* OsRu$_{3}$P$_{8}$ [C2/m, no. 12]: PET-OMat-S (machine-learned potential) volume of the unit cell (24 atoms) 355.0 Å³
* SrCaZn$_{4}$P$_{4}$ [C2/m, no. 12]: r2SCAN volume of the unit cell 395.4 Å³, number of atoms in the cell 20